Zr$_3$S$_2$Se$_4$ (R3) by rVV10 -> lowest ω$_{opt}$(Γ) (< 0 if imaginary) 59.90 cm-1